YScNi2Al (space group Imm2) by r2SCAN → unscreened Drude ħω_p 3.92 eV, lowest bare plasma energy over all polarisations 2.50 eV, first (lowest) plasmon energy 14.04 eV, localized surface plasmon resonance quality factor −ε1/ε2 at 633 nm 0.16, solar absorptance of an opaque sample 40 %, luminous transmittance of a 10 nm thick film 28 %
SrPd3Sb (space group Imma) by r2SCAN → unscreened Drude ħω_p 3.44 eV, lowest bare plasma energy over all polarisations 2.98 eV, localized surface plasmon resonance quality factor −ε1/ε2 at 633 nm 0.08, solar absorptance of an opaque sample 47 %, luminous transmittance of a 10 nm thick film 31 %, width of the photon-energy range with hyperbolic dispersion 0.00 eV
Sc3Pd5 (space group Cmmm, no. 65) by r2SCAN → unscreened Drude ħω_p 3.70 eV, lowest bare plasma energy over all polarisations 3.40 eV, first (lowest) plasmon energy 10.59 eV, solar absorptance of an opaque sample 45 %, luminous transmittance of a 10 nm thick film 27 %, width of the photon-energy range with hyperbolic dispersion 0.00 eV
Sc6P3SeS2 (space group C2/m, no. 12) by r2SCAN → unscreened Drude ħω_p 4.45 eV, lowest bare plasma energy over all polarisations 3.85 eV, first (lowest) plasmon energy 1.56 eV, above-plasmon transparency window width 0.00 eV, solar absorptance of an opaque sample 56 %, luminous transmittance of a 10 nm thick film 58 %
AlGeTe3 (space group Cmc21, no. 36) by r2SCAN+rVV10 → unscreened Drude ħω_p 2.12 eV, lowest bare plasma energy over all polarisations 1.49 eV, first (lowest) plasmon energy 16.50 eV, solar absorptance of an opaque sample 64 %, luminous transmittance of a 10 nm thick film 47 %, width of the photon-energy range with hyperbolic dispersion 0.00 eV
BaSr2Al4 (space group Immm, no. 71) by r2SCAN → unscreened Drude ħω_p 2.49 eV, lowest bare plasma energy over all polarisations 2.06 eV, first (lowest) plasmon energy 10.12 eV, localized surface plasmon resonance quality factor −ε1/ε2 at 633 nm 0.20, solar absorptance of an opaque sample 51 %, luminous transmittance of a 10 nm thick film 41 %
Hf2NiPt (space group Amm2, no. 38) by r2SCAN → unscreened Drude ħω_p 3.89 eV, lowest bare plasma energy over all polarisations 3.52 eV, first (lowest) plasmon energy 14.92 eV, localized surface plasmon resonance quality factor −ε1/ε2 at 633 nm 0.13, solar absorptance of an opaque sample 42 %, luminous transmittance of a 10 nm thick film 27 %
La3Mg2Sn4 (space group C2/m) by r2SCAN → unscreened Drude ħω_p 2.25 eV, lowest bare plasma energy over all polarisations 1.64 eV, first (lowest) plasmon energy 12.55 eV, solar absorptance of an opaque sample 49 %, luminous transmittance of a 10 nm thick film 23 %, width of the photon-energy range with hyperbolic dispersion 0.00 eV
PdCuGa4 (space group I4/mcm, no. 140) by r2SCAN → unscreened Drude ħω_p 6.89 eV, first (lowest) plasmon energy 14.80 eV, localized surface plasmon resonance quality factor −ε1/ε2 at 633 nm 0.85, solar absorptance of an opaque sample 24 %, luminous transmittance of a 10 nm thick film 22 %, width of the photon-energy range with hyperbolic dispersion 0.00 eV
Zr6ZnGa (space group P4/mmm) by r2SCAN → unscreened Drude ħω_p 3.78 eV, first (lowest) plasmon energy 10.50 eV, localized surface plasmon resonance quality factor −ε1/ε2 at 633 nm 0.19, solar absorptance of an opaque sample 37 %, luminous transmittance of a 10 nm thick film 22 %, width of the photon-energy range with hyperbolic dispersion 0.00 eV
Mg6AuSn2 (space group Immm, no. 71) by r2SCAN → unscreened Drude ħω_p 4.51 eV, lowest bare plasma energy over all polarisations 4.25 eV, first (lowest) plasmon energy 11.25 eV, solar absorptance of an opaque sample 45 %, luminous transmittance of a 10 nm thick film 33 %, width of the photon-energy range with hyperbolic dispersion 0.00 eV
TcBe8Al3 (space group P3m1, no. 156) by r2SCAN → unscreened Drude ħω_p 3.13 eV, lowest bare plasma energy over all polarisations 1.81 eV, first (lowest) plasmon energy 19.59 eV, solar absorptance of an opaque sample 42 %, luminous transmittance of a 10 nm thick film 16 %, width of the photon-energy range with hyperbolic dispersion 0.00 eV